{"compound": "YTi3B8", "space_group": "P6/mmm, no. 191", "method": "r²SCAN", "average linear CTE at 300 K [ppm/K]": 5.469, "overall Grueneisen parameter (T = 300 K)": 1.341, "constant-pressure heat capacity at 300 K [J/(mol K)]": 189.8, "S_298.15 [J/(mol K)]": 131.4}
{"compound": "Sc2SbO2", "space_group": "I4/mmm", "method": "r²SCAN", "energy above hull (E_hull) [meV/atom]": 61, "atomization energy per atom [eV atom⁻¹]": 6.07, "DOS(EF) [per eV per atom]": 0.11, "bare Sommerfeld coefficient [mJ/(mol K²)]": 1.35, "crystallographic density Dx [g/cm³]": 4.89, "SOC-corrected formation energy [eV atom⁻¹]": -2.810}
{"compound": "RuP", "space_group": "P21/c, no. 14", "method": "r2SCAN, harmonic", "upper edge divided by lower edge of the lowest-frequency gap in the r2SCAN phonon spectrum (set to 1 without a gap)": 1, "E_ZPE (r2SCAN) [meV/atom]": 47.5, "vibrational entropy S_vib at 298 K (r2SCAN) [J/(mol K)]": 48.6}
{"compound": "Ti2MoAl", "space_group": "Fm-3m, no. 225", "method": "PBEsol", "lowest zone-center optical phonon frequency (negative if imaginary) [cm⁻¹]": 167.2, "average linear CTE at 300 K [ppm/K]": 7.205, "overall Grueneisen parameter (T = 300 K)": 1.409, "constant-pressure heat capacity at 300 K [J/(mol K)]": 92.80, "S_298.15 [J/(mol K)]": 106.92}
{"compound": "Sc8GeSe4S3", "space_group": "R-3m, no. 166", "method": "r²SCAN", "energy above hull (E_hull) [meV/atom]": 26, "atomization energy per atom [eV atom⁻¹]": 5.29, "DOS(EF) [per eV per atom]": 0.45, "bare Sommerfeld coefficient [mJ/(mol K²)]": 17.1, "crystallographic density Dx [g/cm³]": 4.50}
{"compound": "YSc2Ru", "space_group": "Immm, no. 71", "method": "r²SCAN", "energy above hull (E_hull) [meV/atom]": 76, "atomization energy per atom [eV atom⁻¹]": 4.92, "DOS(EF) [per eV per atom]": 0.90, "bare Sommerfeld coefficient [mJ/(mol K²)]": 8.48, "crystallographic density Dx [g/cm³]": 5.19}
{"compound": "Ti3VAl2N2", "space_group": "P-3m1", "system": "P-3m1 order with 0% unlike pairs", "method": "PBEsol+DMFT", "γel [mJ/(mol K²)]": 11.392}
{"compound": "Sc4Ru3Rh", "space_group": "I4/mmm, no. 139", "method": "r²SCAN", "energy above hull (E_hull) [meV/atom]": 0.0, "atomization energy per atom [eV atom⁻¹]": 5.77, "DOS(EF) [per eV per atom]": 0.54, "bare Sommerfeld coefficient [mJ/(mol K²)]": 10.16, "crystallographic density Dx [g/cm³]": 7.45}
{"compound": "Ti3VPd12", "space_group": "P4/mmm, no. 123", "method": "r²SCAN", "energy above hull (E_hull) [meV/atom]": 0.0, "atomization energy per atom [eV atom⁻¹]": 4.81, "DOS(EF) [per eV per atom]": 0.20, "bare Sommerfeld coefficient [mJ/(mol K²)]": 7.5, "crystallographic density Dx [g/cm³]": 10.36}
{"compound": "amorphous 50HfO2-33TiO2-17WO3 (mol%)", "method": "r2SCAN+rVV10", "remark": "a learned potential made the glass", "S_vib(300 K) [k_B per atom]": 2.33, "ZPVE [meV/atom]": 72.1}
{"compound": "Hf2Nb2Zn", "space_group": "I4/mmm, no. 139", "method": "PBEsol+DMFT", "γel [mJ/(mol K²)]": 13.060}
{"compound": "RbNa5Be8O11", "space_group": "P-1", "method": "r²SCAN", "molar heat capacity at constant volume at 50 K [J/(mol K)]": 65, "molar heat capacity at constant volume at 100 K [J/(mol K)]": 165, "molar heat capacity at constant volume at 200 K [J/(mol K)]": 312, "molar heat capacity at constant volume at 298 K [J/(mol K)]": 412, "molar heat capacity at constant volume at 600 K [J/(mol K)]": 545, "molar heat capacity at constant volume at 1000 K [J/(mol K)]": 592}
{"compound": "Ba2Sc2Se5", "space_group": "C2/c, no. 15", "method": "PET-MAD, harmonic, on a structure that the potential relaxed and DFT didn't", "upper-to-lower edge frequency ratio of the lowest phonon band gap (machine-learning potential, 1 if no gap)": 1.11, "zero-point energy from a machine-learned potential [meV/atom]": 24.7, "S_vib (298 K, MLIP) [J/(mol K)]": 365.4}
{"compound": "Ba4GeSb", "space_group": "Pnma, no. 62", "method": "r²SCAN", "energy above hull (E_hull) [meV/atom]": 40, "atomization energy per atom [eV atom⁻¹]": 3.27, "DOS(EF) [per eV per atom]": 0.13, "bare Sommerfeld coefficient [mJ/(mol K²)]": 1.80, "crystallographic density Dx [g/cm³]": 4.99, "SOC-corrected formation energy [eV atom⁻¹]": -0.843}
{"compound": "CrB2", "space_group": "R-3m", "method": "PBEsol+DMFT", "γel [mJ/(mol K²)]": 3.453, "expt.": "CrB2 (P6/mmm): Sommerfeld coefficient = 13.59 mJ/(mol K²)"}
{"compound": "Ti6HfAl", "space_group": "P-6m2", "method": "PBEsol+DMFT", "γel [mJ/(mol K²)]": 21.200}